Crystal	Space group	System	Functional	Remark	Binding energy of one added Mg atom [eV]
Ba2Fe6O11	Pnnm	Mg in an interstitial position	r2SCAN+U	with one Fe atom pushed out of its site, with the framework broken	1.65